## hexagonal Ag$_3$Ta$_4$S$_8$ (space group P6$_3$mc, hexagonal)
r2SCAN meta-GGA results
volume of the unit cell: 573.6 Å³
number of atoms in the cell: 30
volume per atom: 19.12 Å³

## orthorhombic NaAuSi (space group Imma, orthorhombic)
r2SCAN+rVV10 results
unit cell volume (Z = 4): 264.4 Å³

## monoclinic Fe$_5$Co$_3$B$_8$ (space group Cm, monoclinic)
PET-OMat-S (machine-learned potential) results
cell volume (32 atoms): 252.0 Å³

## orthorhombic La$_2$PtAu (space group Amm2, orthorhombic)
AM05 results
volume of the conventional unit cell: 203.7 Å³
number of formula units Z: 2

## tetragonal YScAg$_4$ (space group P4/mmm, tetragonal)
r2SCAN+rVV10 results
volume of the conventional unit cell: 117.3 Å³
number of atoms in the cell: 6
volume per atom: 19.56 Å³

## hexagonal Sc$_3$Ag$_2$Zn$_3$ (space group P$\bar{6}$2m, hexagonal)
r2SCAN meta-GGA results
volume of the unit cell (8 atoms): 151.6 Å³

## hexagonal Ca$_2$PdAuP$_2$ (space group P$\bar{6}$m2, hexagonal)
vdW-DF-cx results
unit cell volume (Z = 1): 120.3 Å³
volume per atom: 20.04 Å³

## monoclinic TlRhNpS$_3$ (space group P2$_1$/m, monoclinic)
r2SCAN+rVV10 results
conventional cell volume (Z = 2): 297.5 Å³

## NbV3Se8 (space group C2/m)
PET-OMat-S (machine-learned potential) results
unit cell volume: 487.4 Å³
number of atoms in the cell: 24

## VWS3Te (space group P3m1, no. 156)
PBE+D3(BJ) results
unit cell volume: 110.1 Å³
number of atoms in the cell: 6

## In2Sc3BN6 (space group Pm)
DFT (PBEsol) results
conventional cell volume (Z = 1): 138.1 Å³
volume per atom: 11.51 Å³

## AlGaO3 (space group R3c)
r2SCAN meta-GGA results
volume of the unit cell (hexagonal axes): 271.2 Å³
number of formula units Z: 6
volume per atom: 9.040 Å³

## tetragonal RuNiCuAl$_3$ (space group P4mm, tetragonal)
DFT-LDA results
unit cell volume: 74.18 Å³
number of atoms in the cell: 6

## half-Heusler ScNiSb (space group F$\bar{4}$3m, cubic)
DFT-LDA results
unit cell volume: 214.0 Å³
number of atoms in the cell: 12

## monoclinic PbC$_2$Si$_5$ (space group Cm, monoclinic)
PET-MAD-S 1.6 (machine-learned potential) results
remark: doubtful: it relaxed to a cell whose proportions differ from the given one's by over 8%
volume of the unit cell: 254.9 Å³
number of atoms in the cell: 16

## orthorhombic Pb$_2$SeTe (space group Pmm2, orthorhombic)
HSE06 hybrid DFT results
volume of the unit cell: 130.3 Å³
number of formula units Z: 1